DFT results

- Ti3Co2Cu2 in I4/mmm, at 3 GPa: PBEsol relative volume change -1.785 %
- PdCo3GeSi3 in R3, at p = 10 GPa: r²SCAN relative volume change -4.292 %